Simulation summary

Nb2TiVO8 (Cmm2); PET-OMat-S (machine-learned potential); conventional cell volume 281.5 Å³; number of atoms in the cell 24; volume per atom 11.73 Å³
HfZrSi4C6 (Cm); PET-MAD-S 1.6 (machine-learned potential); unit cell volume 287.9 Å³; number of atoms in the cell 24
Au2GeMoO6 (C2); r²SCAN; unit cell volume (20 atoms) 288.4 Å³; volume per atom 14.42 Å³
Zn5Al4 (I4/mmm); r²SCAN; unit cell volume 273.2 Å³; number of atoms in the cell 18; volume per atom 15.18 Å³